NiIn₂SnO₆ [R3] by r2SCAN+U => absolute value of the spin moment μS at the Ni site (SOC included) 1.71 Bohr magnetons
La₂Ta₃O₈S₂ [Pnnm] by r²SCAN => enthalpy of formation -3.10 eV per atom
MgCd₂O₃ [Cc] by r²SCAN (remark: signs depend on the cell's orientation) => electro-optic tensor element r33 5.23 pm/V, electro-optic tensor element r62 3.22 pm/V, electro-optic tensor element r21 3.13 pm/V, electro-optic tensor element r11 -3.11 pm/V, electro-optic tensor element r51 -1.99 pm/V, electro-optic tensor element r13 -1.94 pm/V
RbNpVCl₆ [P3̄1c] by r2SCAN+U+rVV10 => calculated minimum direct band gap 1.92 eV, calculated band gap including spin-orbit coupling 1.74 eV
Mg3BN3 [P4/mmm] by PET-OMAD-S (machine-learned potential) => incompressibility 121 GPa
V₂CoIr₉ [P4/mmm] by r²SCAN => partial DOS of V 3d states at EF per eV and V atom 0.56, partial DOS of Co 3d states at EF per eV and Co atom 0.90, partial DOS of Ir 5d states at EF per eV and Ir atom 0.53
Na₂TlInCl₄ [Imma] by PBEsol => enthalpy of formation -1.33 eV per atom
Fe3Co4Ge2 [P-3m1] by HISS => calculated band gap Eg 0.00 eV
Si₂₃.₇Mg₁₄.₅O₆₁.₈ glass by r²SCAN (remark: a learned potential made the glass) => form. energy -2.910 eV per atom
Ti-ended TiB₂(0001)–Cu(001) interface by r2SCAN+rVV10 => separation work 4.48 J/m², work of adhesion (capped at twice the metal surface energy) 4.04 J/m², Young's contact angle 0 °, interfacial separation 2.10 angstrom
Nb6Ni16Si7 [Fm-3m] by r²SCAN => shear modulus μ 121 GPa, tensile modulus 311 GPa, lateral contraction ratio ν 0.28, crystal density 8.07 g/cm3, bulk modulus −V(∂P/∂V) 237 GPa, universal anisotropy index A^U 0.00
K2YPaSe4 [P2/m] by r2SCAN+rVV10 => N(EF) 0.39 per eV per atom